We ran DFT (PBE) on Ca₂Co₆As₅ in I4/mmm, no. 139 and found that its largest on-site spin moment is 0.510 μB.
When W(Mg) in orthorhombic MgGeN₂ in Pna2₁, no. 33 (1/8 substitution) is calculated with vdW-DF-C09 (remark: doubtful: differences from other cells or methods may come from unequal k-meshes, smearings or other settings), the largest on-site spin moment is 1.334 μB.
When RbCrSe₂ (112̄0) in R3m, no. 160 (3.8 Å thick film) is calculated with HSE06 hybrid DFT, the largest on-site spin moment is 3.336 μB.
We ran MS0 on Mn₄HgSeTe₄ in I4̄, no. 82 (remark: not the ground state) and found that its largest on-site spin moment is 4.495 μB.
When the (100) surface of MgSnFeF6 in C2 (5.3 Å film) is calculated with DFT (PBEsol), the largest on-site spin moment is 3.329 μB.
When Na₂BiFeO₄ in P2/m, no. 10 is calculated with r2SCAN meta-GGA, the largest on-site spin moment is 4.026 μB.
We ran optB86b-vdW on Li4CoSn2S7 in C2 and found that its largest on-site spin moment is 2.263 μB.
We ran HSE06 hybrid DFT on RuTi₂O₆ in P312, no. 149 (lattice parameters set to TaTi₂O₆ values) and found that its largest on-site spin moment is 1.474 μB.